DFT results

Task: estimate the r2SCAN+U result for Ca₂VO₃ in Immm.
Answer: molar heat capacity at constant volume at 50 K 8.4 J/(mol K), molar heat capacity at constant volume at 100 K 43.8 J/(mol K), molar heat capacity at constant volume at 200 K 99.0 J/(mol K), molar heat capacity at constant volume at 298 K 122.4 J/(mol K), molar heat capacity at constant volume at 600 K 142.2 J/(mol K) and molar heat capacity at constant volume at 1000 K 147.0 J/(mol K)